Ba2ErCu3O6 (P4/mmm) was studied in DFT (r2SCAN), where its elastic constant (C11) equals 244 GPa, its elastic constant (C12) equals 114 GPa, its elastic constant (C13) equals 53.5 GPa, its elastic constant (C33) equals 119 GPa, its elastic constant (C44) equals 27.3 GPa and its elastic constant (C66) equals 89.0 GPa.
Within DFT (r2SCAN), MgCuAu4 (C2/m) is found to have an elastic constant (C46) of -3.2 GPa.
Within DFT (r2SCAN), Mg6Rh5Pd (Cmmm) is found to have an elastic constant (C11) of 217 GPa, an elastic constant (C12) of 64.3 GPa, an elastic constant (C13) of 92.4 GPa, an elastic constant (C22) of 217 GPa, an elastic constant (C23) of 92.4 GPa and an elastic constant (C33) of 188 GPa.
Within r²SCAN+rVV10, PtTe2S6 (C2/m) is found to have an elastic constant (C46) of 0.7 GPa.
Pd8As2Te (C2/m) was studied in DFT (r2SCAN), where its elastic constant (C11) equals 149 GPa, its elastic constant (C12) equals 123 GPa, its elastic constant (C13) equals 109 GPa, its elastic constant (C22) equals 187 GPa, its elastic constant (C23) equals 131 GPa and its elastic constant (C33) equals 197 GPa.
Within r²SCAN+rVV10 and r²SCAN, silver zinc iodide (Ag2ZnI4) (Pmn21) is found to have an elastic constant (C11) of 21.1 GPa, an elastic constant (C12) of 15.7 GPa, an elastic constant (C13) of 12.3 GPa, an elastic constant (C22) of 30.5 GPa, an elastic constant (C23) of 14.6 GPa and an elastic constant (C33) of 37.7 GPa.
CaZnOSe (P63mc) was studied in DFT (r2SCAN), where its elastic constant (C11) equals 126 GPa, its elastic constant (C12) equals 53.4 GPa, its elastic constant (C13) equals 43.0 GPa, its elastic constant (C33) equals 97.3 GPa and its elastic constant (C44) equals 31.0 GPa.
Ti2SbS6 (C2/m) was studied in r²SCAN+rVV10, where its elastic constant (C11) equals 47.0 GPa, its elastic constant (C12) equals 21.8 GPa, its elastic constant (C13) equals 40.5 GPa, its elastic constant (C22) equals 142 GPa, its elastic constant (C23) equals 21.7 GPa and its elastic constant (C33) equals 65.3 GPa.
Y2Ru2Si2C (C2/m) was studied in DFT (r2SCAN), where its elastic constant (C11) equals 205 GPa, its elastic constant (C12) equals 105 GPa, its elastic constant (C13) equals 75.7 GPa, its elastic constant (C22) equals 244 GPa, its elastic constant (C23) equals 92.3 GPa and its elastic constant (C33) equals 253 GPa.
Li4Be3(PO4)3Br sodalite was studied in DFT (r2SCAN), where its elastic constant (C11) equals 123 GPa, its elastic constant (C12) equals 48.4 GPa and its elastic constant (C44) equals 54.2 GPa.
Within DFT (r2SCAN), Pd5Se8 (F-43m) is found to have an elastic constant (C11) of 75.0 GPa, an elastic constant (C12) of 56.3 GPa and an elastic constant (C44) of 18.6 GPa.
Within DFT (r2SCAN), InTi3S6 (R-3) is found to have an elastic constant (C11) of 115 GPa, an elastic constant (C12) of 23.8 GPa, an elastic constant (C13) of 7.6 GPa, an elastic constant (C33) of 29.5 GPa, an elastic constant (C44) of 7.3 GPa and an elastic constant (C14) of -0.1 GPa.
Ca2GeB2O7 (P-421m) was studied in DFT (r2SCAN), where its elastic constant (C11) equals 283 GPa, its elastic constant (C12) equals 109 GPa, its elastic constant (C13) equals 74.0 GPa, its elastic constant (C33) equals 236 GPa, its elastic constant (C44) equals 71.5 GPa and its elastic constant (C66) equals 100 GPa.
Within DFT (r2SCAN), V2MoB2 (P4/mbm) is found to have an elastic constant (C11) of 612 GPa, an elastic constant (C12) of 117 GPa, an elastic constant (C13) of 150 GPa, an elastic constant (C33) of 498 GPa, an elastic constant (C44) of 202 GPa and an elastic constant (C66) of 178 GPa.
TbCoSn (Pnma) was studied in DFT (r2SCAN), where its elastic constant (C11) equals 130 GPa, its elastic constant (C12) equals 43.7 GPa, its elastic constant (C13) equals 54.0 GPa, its elastic constant (C22) equals 168 GPa, its elastic constant (C23) equals 53.4 GPa and its elastic constant (C33) equals 103 GPa.
YScO2(O2) (Cm) was studied in DFT (r2SCAN), where its elastic constant (C46) equals 10.9 GPa.
Within DFT (r2SCAN), VSb(SeO3)4 (P21/c) is found to have an elastic constant (C11) of 62.5 GPa, an elastic constant (C12) of 33.1 GPa, an elastic constant (C13) of 32.9 GPa, an elastic constant (C22) of 64.8 GPa, an elastic constant (C23) of 33.2 GPa and an elastic constant (C33) of 63.9 GPa.
Rb2MnF5 (P4/mmm) was studied in r²SCAN+U, where its elastic constant (C11) equals 41.4 GPa, its elastic constant (C12) equals 5.1 GPa, its elastic constant (C13) equals 14.8 GPa, its elastic constant (C33) equals 89.9 GPa, its elastic constant (C44) equals 12.1 GPa and its elastic constant (C66) equals 6.0 GPa.
Y5Si2As2 (Cmce) was studied in DFT (r2SCAN), where its elastic constant (C11) equals 164 GPa, its elastic constant (C12) equals 41.6 GPa, its elastic constant (C13) equals 43.3 GPa, its elastic constant (C22) equals 157 GPa, its elastic constant (C23) equals 25.8 GPa and its elastic constant (C33) equals 156 GPa.
Within DFT (r2SCAN), CaAuGa (Pnma) is found to have an elastic constant (C44) of 38.5 GPa, an elastic constant (C55) of 23.2 GPa and an elastic constant (C66) of 21.5 GPa.
Within DFT (r2SCAN), Sc5NCl8 (C2/m) is found to have an elastic constant (C11) of 46.0 GPa, an elastic constant (C12) of 15.3 GPa, an elastic constant (C13) of 25.5 GPa, an elastic constant (C22) of 105 GPa, an elastic constant (C23) of 24.0 GPa and an elastic constant (C33) of 78.3 GPa.
Within r²SCAN+rVV10, C12H20N12Na2NiO18 (P-1) is found to have an elastic constant (C24) of 21.2 GPa, an elastic constant (C25) of 3.3 GPa, an elastic constant (C26) of -6.4 GPa, an elastic constant (C34) of -1.4 GPa, an elastic constant (C35) of 21.0 GPa and an elastic constant (C36) of -11.0 GPa.
double perovskite Ca2InTaO6 was studied in DFT (r2SCAN), where its elastic constant (C44) equals 94.1 GPa, its elastic constant (C55) equals 79.3 GPa, its elastic constant (C66) equals 83.7 GPa, its elastic constant (C15) equals 1.1 GPa, its elastic constant (C25) equals -5.5 GPa and its elastic constant (C35) equals 10.5 GPa.
cadmium polonide (CdPo) (F-43m) was studied in r²SCAN+rVV10, where its elastic constant (C11) equals 45.8 GPa, its elastic constant (C12) equals 33.3 GPa and its elastic constant (C44) equals 15.8 GPa.
CaMg9Al3 (C2/m) was studied in DFT (r2SCAN), where its elastic constant (C44) equals 33.2 GPa, its elastic constant (C55) equals 25.1 GPa, its elastic constant (C66) equals 25.7 GPa, its elastic constant (C15) equals 0.7 GPa, its elastic constant (C25) equals -2.9 GPa and its elastic constant (C35) equals -0.2 GPa.
BiNi4O8 (R-3) was studied in r²SCAN+U, where its elastic constant (C11) equals 241 GPa, its elastic constant (C12) equals 88.2 GPa, its elastic constant (C13) equals 66.7 GPa, its elastic constant (C33) equals 196 GPa, its elastic constant (C44) equals 63.7 GPa and its elastic constant (C14) equals -0.3 GPa.
Ca2Rh4IrB4 (Fmmm) was studied in DFT (r2SCAN), where its elastic constant (C11) equals 353 GPa, its elastic constant (C12) equals 99.9 GPa, its elastic constant (C13) equals 96.0 GPa, its elastic constant (C22) equals 278 GPa, its elastic constant (C23) equals 136 GPa and its elastic constant (C33) equals 371 GPa.
Zr2TaTe6 (C2/m) was studied in r²SCAN+rVV10, where its elastic constant (C11) equals 39.6 GPa, its elastic constant (C12) equals 17.2 GPa, its elastic constant (C13) equals 14.9 GPa, its elastic constant (C22) equals 85.5 GPa, its elastic constant (C23) equals 12.5 GPa and its elastic constant (C33) equals 76.3 GPa.
La2YAs3 (I4/mmm) was studied in r²SCAN+rVV10, where its elastic constant (C11) equals 134 GPa, its elastic constant (C12) equals 63.5 GPa, its elastic constant (C13) equals 25.0 GPa, its elastic constant (C33) equals 175 GPa, its elastic constant (C44) equals 35.4 GPa and its elastic constant (C66) equals 73.7 GPa.
Hf2TiN (Immm) was studied in DFT (r2SCAN), where its elastic constant (C44) equals 95.1 GPa, its elastic constant (C55) equals 60.3 GPa and its elastic constant (C66) equals 94.7 GPa.
Within r²SCAN+rVV10, LaYTeS (R3m) is found to have an elastic constant (C11) of 118 GPa, an elastic constant (C12) of 40.9 GPa, an elastic constant (C13) of 57.9 GPa, an elastic constant (C33) of 138 GPa, an elastic constant (C44) of 56.7 GPa and an elastic constant (C14) of -12.4 GPa.
Rh2Si (Pnma) was studied in DFT (r2SCAN), where its elastic constant (C11) equals 247 GPa, its elastic constant (C12) equals 192 GPa, its elastic constant (C13) equals 226 GPa, its elastic constant (C22) equals 375 GPa, its elastic constant (C23) equals 211 GPa and its elastic constant (C33) equals 370 GPa.